Computed values

tetragonal scheelite lutetium niobate; r2SCAN meta-GGA; volume of the unit cell (Z = 4) 285.1 Å³
Ca$_{2}$AgAuO$_{4}$ in C2/m; HSE06 hybrid DFT; volume of the unit cell 221.5 Å³; number of atoms in the cell 16
In$_{3}$Ga$_{3}$P$_{2}$Sb$_{4}$ in C222; MACE-MPA-0+D3(BJ) (machine-learned potential); volume of the unit cell (24 atoms) 682.8 Å³; volume per atom 28.45 Å³
ScNbP2 in R3m; HSE06 hybrid DFT; volume of the unit cell (hexagonal axes) 204.0 Å³; number of atoms in the cell 12
Tl2BaSe2 in R-3m; r2SCAN meta-GGA; volume of the unit cell (hexagonal axes, 15 atoms) 523.8 Å³; volume per atom 34.92 Å³
La$_{4}$NiIn$_{3}$ in Pmm2; vdW-DF2; volume of the unit cell 264.0 Å³; number of formula units Z 1
t-selenium; HSE06+D3; volume of the unit cell 88.98 Å³; number of atoms in the cell 3
Cu$_{4}$ZrSe$_{4}$ in P$\bar{4}$3m; r2SCAN meta-GGA; volume of the unit cell 187.2 Å³; number of atoms in the cell 9; volume per atom 20.80 Å³
Cs$_{3}$OCl in P6$_{3}$/mmc; DFT (PBE); volume of the unit cell (10 atoms) 388.2 Å³; volume per atom 38.82 Å³
Rb3Mo2O8 in C2/m; r²SCAN+U; volume of the unit cell 1486 Å³; number of formula units Z 6
Fe2Hf3Si4 in C2/m; PET-OMat-S (machine-learned potential); volume of the unit cell (Z = 2) 271.9 Å³
ordered MoGe$_{0.5}$Si$_{1.5}$ in Cm; MACE-MPA-0 (machine-learned potential); volume of the unit cell 167.8 Å³; number of atoms in the cell 12; volume per atom 13.98 Å³